Calculated properties

Formula & Symmetry & Method & Electronic density of states at the Fermi level N(E$_F$) [per eV per atom] \\
\hline
Tl$_3$RuBr$_2$F$_6$ & C2/m & r2SCAN & 0.20 \\
TaCoNi2 & Pmmn & r2SCAN & 0.39 \\
HfTaN$_2$ & Pbcm & r2SCAN & 0.28 \\
Sc$_4$Ti$_2$Si$_3$C$_3$ & C2/c & r2SCAN & 0.52 \\
ScNiGa$_2$ & Cmcm & r2SCAN & 0.37 \\
Tb$_3$Ni$_6$Al$_2$ & Im$\bar{3}$m & r2SCAN & 0.59 \\
SrAg$_8$In$_4$ & I4/mmm & r2SCAN & 0.32 \\
Cs$_2$Au$_3$Tl & Pmma & r2SCAN & 0.062 \\